Simulation summary

Task: estimate the DFT (PBE) result for Cs5GdO4 (I-4).
Answer: unit-cell volume (Z = 2) 722.8 Å³

Task: estimate the PBE+D3 result for w-aluminium nitride.
Answer: unit-cell volume 41.85 Å³ and number of atoms in the cell 4

Q: What does DFT (r2SCAN) give for TaAl2 (Fm-3m, cubic)?
A: The unit-cell volume (Z = 4) is 243.5 Å³.

Q: What does PET-MAD-S 1.6 (machine-learned potential) give for Sn4SeS3 (Pm-3m, cubic)?
A: The unit-cell volume is 203.5 Å³ and the number of formula units Z is 1.

Q: What does DFT (PBE) give for NiMo2 (Fm-3m)?
A: The unit-cell volume (12 atoms) is 189.9 Å³ and the volume per atom is 15.83 Å³.

Task: estimate the hybrid DFT (HSE06) result for Ta2AuNiCu2In2 (P-4m2, tetragonal).
Answer: unit-cell volume 127.6 Å³, number of formula units Z 1 and volume per atom 15.95 Å³

Task: estimate the DFT (r2SCAN) result for In5Ga3P3Sb5 (Pm, monoclinic).
Answer: unit-cell volume 466.0 Å³ and number of formula units Z 1

Task: estimate the DFT (r2SCAN) result for YMg2Rh3 (P-3m1, trigonal).
Answer: unit-cell volume (Z = 1) 98.88 Å³ and volume per atom 16.48 Å³